Calculations on Nb₂CS MAX phase with r²SCAN yield a resistivity at 300 K (a) of 35 μΩ cm and a resistivity at 300 K (c) of 120 μΩ cm.

Calculations on NbW5 [Cmmm] with PBEsol+SOC yield a resistivity at 300 K (a) of 4.8 μΩ cm, a resistivity at 300 K (b) of 5.3 μΩ cm and a resistivity at 300 K (c) of 5.0 μΩ cm.